First-principles data

crystal & theory & remark & result \\
\hline
RhSi(100) [P2$_{1}$3]/MgIn$_{2}$S$_{4}$(100) [Fd$\bar{3}$m] & r2SCAN+rVV10 & this method failed a lab check: work of separation & work of separation 1.04 J/m2 \\
ZnGeN$_{2}$(010) [Pna2$_{1}$]/HfO$_{2}$(100) [P4$_{2}$/nmc] & r2SCAN+rVV10 & - & work of separation 1.50 J/m2; minimum distance across the interface d$_{min}$ 1.72 Å; interface dipole Δ 1.47 eV \\
AgAlTe$_{2}$(101) [I$\bar{4}$2d]/InBr(110) [Cmcm] & r2SCAN+rVV10 & - & work of separation 0.52 J/m2; minimum distance across the interface d$_{min}$ 2.38 Å; interface dipole Δ 0.30 eV \\
Ta-ended Ta$_{2}$AlC(0001) (211 MAX structure) covered by Na(110) & r2SCAN+rVV10 & - & work of separation 1.58 J/m2; work of adhesion (limited to the metal's work of cohesion) 0.53 J/m2; wetting angle 0 degrees; film–substrate separation 2.87 Å \\
La$_{2}$O$_{3}$(0001) (A-type sesquioxide structure) covered by Cu(111) & r2SCAN+rVV10 & this method failed a lab check: a work of adhesion's change between two substrates & work of separation 1.00 J/m2; work of adhesion (limited to the metal's work of cohesion) 1.00 J/m2; wetting angle 118 degrees \\
Fm-3m CrN(100) on I41/amd ScPO4(110) & r2SCAN+rVV10 & - & work of separation 0.88 J/m2; minimum distance across the interface d$_{min}$ 2.12 Å; interface dipole Δ -0.40 eV \\
CaTiO$_{3}$(100) (orthorhombic perovskite structure) covered by Ta(110) & r2SCAN+rVV10 & this method failed a lab check: a work of adhesion's change between two substrates & work of separation 2.22 J/m2; work of adhesion (limited to the metal's work of cohesion) 2.22 J/m2; wetting angle 103 degrees \\
P21/m MoTe2(001) on Fd-3m Ti2C(111) & r2SCAN+rVV10 & - & work of separation 2.22 J/m2; minimum distance across the interface d$_{min}$ 2.68 Å; Φ(MoTe$_{2}$) − Φ(Ti$_{2}$C) 0.02 eV \\